DFT results

formula  space group  functional  result
TiV₂Pd₉  No. 123  DFT (r2SCAN)  unit cell volume (12 atoms) 176.0 Å³; volume per atom 14.67 Å³
KZr₃C₂O₂  No. 166  DFT (PBEsol)  unit cell volume (hexagonal axes, Z = 3) 322.1 Å³
PdGa₁₅Ge₄Sb₈Te₄  No. 8  r2SCAN+rVV10  unit cell volume (Z = 2) 1735 Å³
Lu₂Sc₃O₇  No. 12  DFT (PBE)  unit cell volume 282.7 Å³; number of atoms in the cell 24
Lu₂GaAlO₆  No. 146  SevenNet-l3i5 (machine-learned potential)  unit cell volume (hexagonal axes) 341.7 Å³; number of atoms in the cell 30; volume per atom 11.39 Å³
Ga₄Se₅S  No. 8  HSE06+D3(BJ)  unit cell volume (20 atoms) 435.3 Å³; volume per atom 21.77 Å³
LaRh₂Ga₉  No. 191  DFT (r2SCAN)  unit cell volume (Z = 1) 217.9 Å³
Sc7SnGeTe2  Cm  DFT (PBEsol)  unit cell volume (22 atoms) 495.1 Å³
Li2PbF6  P-31m  SevenNet-0 (machine-learned potential)  unit cell volume (Z = 1) 108.5 Å³
Sn₃Ge₂S₁₀  No. 164  rVV10  unit cell volume (15 atoms) 334.4 Å³
Ba₁₄Rh₃Ag₆  No. 156  DFT (r2SCAN)  unit cell volume 936.8 Å³; number of atoms in the cell 23
Tm₂FeAl₃  No. 194  DFT (r2SCAN)  unit cell volume (Z = 2) 223.7 Å³; volume per atom 18.64 Å³
Ag₂AuAl  No. 123  SOGGA  unit cell volume 64.46 Å³; number of atoms in the cell 4
Sr₂CaSnTe₃Se  No. 6  DFT (r2SCAN)  unit cell volume 270.4 Å³; number of formula units Z 1
TiRh  No. 123  revTPSS  unit cell volume 29.01 Å³; number of formula units Z 1; volume per atom 14.50 Å³
BiAl₂SbO₈  No. 65  DFT (r2SCAN)  unit cell volume 255.8 Å³; number of atoms in the cell 24; volume per atom 10.66 Å³
Cu₃BrCl₂  No. 156  r2SCAN+rVV10  unit cell volume (6 atoms) 119.5 Å³
niobium dioxyfluoride  No. 74  HISS  unit cell volume 238.1 Å³; number of atoms in the cell 16
PbAsSe  No. 52  rev-vdW-DF2  unit cell volume 707.5 Å³; number of formula units Z 8; volume per atom 29.48 Å³
V₄AgAlC₂  No. 187  optB86b-vdW  unit cell volume 97.46 Å³; number of atoms in the cell 8
Fe₇InN₂  No. 123  MACE-MPA-0 (machine-learned potential)  unit cell volume 111.7 Å³; number of formula units Z 1
dimolybdenum nitride  No. 166  PET-OMat-S (machine-learned potential)  unit cell volume (hexagonal axes) 108.6 Å³; number of formula units Z 3
W₂Si₃C₅  No. 44  DFT (r2SCAN)  unit cell volume (Z = 2) 230.5 Å³
SrHgS2  Pnnm  DFT (r2SCAN)  unit cell volume 225.8 Å³; number of formula units Z 2
AuTaBr6  R-3  DFT (PBEsol)  unit cell volume (hexagonal axes, Z = 3) 659.2 Å³
W3MoS2Se6  P3m1  GFN1-xTB (tight binding)  unit cell volume 221.5 Å³; number of formula units Z 1; volume per atom 18.46 Å³
PtSnTe  No. 198  DFT (PBE)  unit cell volume 286.4 Å³; number of formula units Z 4; volume per atom 23.87 Å³
Pt3Sb  I4/mmm  DFT (PBE)  unit cell volume 275.3 Å³; number of formula units Z 4
Y₃Au₂Ge₄  No. 12  DFT (PBEsol)  unit cell volume (18 atoms) 373.0 Å³
CH₇Ga₃O  No. 2  rVV10  unit cell volume 347.4 Å³; number of formula units Z 2
Pr2O2Te  I4/mmm  r2SCAN+rVV10  unit cell volume (10 atoms) 216.1 Å³
TiNbMoRh  No. 216  DFT (PBE)  unit cell volume (Z = 4) 253.5 Å³